DFT-HSE06 run on C10H13NO6 (space group P1) finished: computed band gap Eg = 5.41 eV
r²SCAN+U run on rhombohedral Sr2La3CuFe4O15 (space group R-3m) finished: formation enthalpy = -2.48 eV atom⁻¹
DFT-r2SCAN run on monoclinic Ca8AuGa2 (space group C2/m) finished: volume per atom = 30.6 Å³ per atom
DFT-r2SCAN run on Ca2Ni3PdSn4 (space group P-4m2) finished: plasma energy ħω_p = 4.72 eV, square root of the mean-square Fermi velocity = 5.96 ×10⁵ m/s, λ × ρ0 = 13.5 ×10⁻¹⁶ Ω m², plasma frequency along the direction where it is lowest = 3.61 eV, ħω_p (max) = 5.19 eV, ρ × λ (best axis) = 10.7 ×10⁻¹⁶ Ω m²
HISS run on tetragonal MgSc2Pd3 (space group P4/mmm) (remark: doubtful: it relaxed to a cell whose proportions differ from the given one's by over 8%) finished: DOS near EF (about ±0.2 eV) = 0.444 states/eV per atom
a dielectric-dependent hybrid with spin–orbit coupling run on BaZr0.25Sn0.75O3/PbHf0.75Sn0.25O3 heterostructure, pseudomorphic on BaZr0.25Sn0.75O3(001) (remark: this method failed a lab check: barrier for electrons) finished: CBM of the second layer relative to the first layer = -0.329 eV
PBE0 run on alpha-Al2O3, F substituting for O paired with a vacancy on the Al sublattice (remark: the host may rearrange around F_O–v_Al(+2); the host may rearrange around v_Al(+1); v_Al can rearrange into a lower defect) finished: pair binding energy (> 0 is attractive) for (F_O–V_Al)^{2+} formed from F_O^{+} + V_Al^{+} = 0.78 eV
DFT-HSE06 run on monoclinic NaLiBa2Br6 (space group P2_1/c) finished: computed band gap Eg = 5.87 eV
DFT-r2SCAN run on rhombohedral Sn3W(PO4)6 (space group R3), for T = 300 K finished: CV = 1.93 MJ/(m³ K)
r²SCAN+U+rVV10 run on tetragonal K2WBr2Cl4 (space group I4/m) finished: K/μ = 2.08, speed of longitudinal sound waves = 2.80 km/s, S-wave velocity VS = 1.52 km/s, average elastic wave velocity vm = 1.69 km/s, TD = 167 K, κ_min = 0.36 W/(m·K)
DFT-r2SCAN run on tetragonal Sr2ScRh4Sb3 (space group P-4m2) finished: modulus of elasticity in shear = 36.8 GPa, tensile modulus = 98.6 GPa, Poisson's coefficient ν = 0.34, density = 7.63 g/cm³, B = 103 GPa, AU = 0.17
r²SCAN+D3 run on a-GaGeAsTeSe (atomic ratio Ga:Ge:As:Te:Se = 12:26:16:12:34) (remark: a learned potential made the glass) finished: energy of formation = -0.154 eV atom⁻¹
DFT-r2SCAN run on ScMg3Pt12 (space group P4/mmm) finished: D(EF) = 0.85 per eV per atom
DFT-r2SCAN run on orthorhombic Sc2Pd3Si2 (space group Pbam) finished: Bader volume averaged over Sc sites = 10.9 Å^3, Bader volume averaged over Pd sites = 20.4 Å^3, Bader volume averaged over Si sites = 14.8 Å^3
r²SCAN+rVV10 run on In4Ga3O9(AsO4) (space group R3) finished: bulk modulus = 131 GPa
r²SCAN with hybrid band edges run on GaN covered by a-La0.6Si0.4O1.7 (remark: a learned potential made the glass; this method failed a lab check: barrier for electrons) finished: ΔEc (insulator relative to the semiconductor) = 2.57 eV
DFT-r2SCAN run on monoclinic Sc4GeTe2S (space group P2/m) finished: interband ε2 averaged over 800–2500 nm = 8.6
DFT-r2SCAN run on rhombohedral ScHf3Fe4 (space group R-3m), 57Fe Mössbauer spectrum finished: mean IS (rel. to alpha-iron) = -0.15 mm/s
r²SCAN with spin–orbit coupling run on CuScW2O8 (space group P-1) (remark: The undoped crystal's own electrons and holes change the coefficient by 10 μV/K or more up to 10¹⁹ per cm³ at 900 K, and the second set's often at heavier doping and lower temperature too. Those values, of which some even have their sign reversed, hang on the gap, and on giving electrons and holes the same relaxation time. r2SCAN usually makes a gap too narrow. HSE06 gives these bands a gap of 2.08 eV) finished: intrinsic carrier concentration at 600 K = 1.8e+16 per cm³, intrinsic carrier concentration at 900 K = 1.3e+18 per cm³
WC run on HgSnBi2 (space group Fm-3m) (remark: doubtful: it includes the strain energy of another functional's geometry) finished: formation enthalpy = 0.08 eV atom⁻¹
rVV10 run on monoclinic tetrathiafulvalene (C6H4S4), +0.5% (001) biaxial strain finished: computed Eg (direct) = 1.254 eV
DFT-r2SCAN run on orthorhombic CaIrAl4 (space group Pmma) finished: Ir–Al nearest-neighbor distance = 2.38 Å, Ca–Ir nearest-neighbor distance = 2.96 Å
DFT-r2SCAN run on Rb2LiNp3O12 (space group R-3m) finished: Bader volume averaged over Rb sites = 31.2 Å^3, Bader volume averaged over Li sites = 3.0 Å^3, Bader volume averaged over Np sites = 13.4 Å^3, Bader volume averaged over O sites = 16.6 Å^3
DFT-r2SCAN run on hexagonal LaSeF (space group P6_3/mmc) finished: energy above the ground-state hull = 0.0 meV atom⁻¹, cohesive energy Ec = 5.79 eV atom⁻¹, density = 6.18 g/cm³